| Compound | Space group | Theory | Luminous transmittance T_lum for a 10 nm thin film [%] | Width of the hyperbolic region [eV] | Average imaginary part of the interband relative permittivity (800–2500 nm) |
|---|---|---|---|---|---|
| BiZrO4 | Cmmm | DFT-r2SCAN | 88 | 0.66 | 0.00 |
| LaZr3N4 | P63/mmc | DFT-r2SCAN | 76 | 0.00 | 25 |
| PdSr4 | #139 | r2SCAN+rVV10 | 59 | 0.00 | 32 |
| ScTi4N5 | Immm | DFT-r2SCAN | 75 | 0.00 | 19 |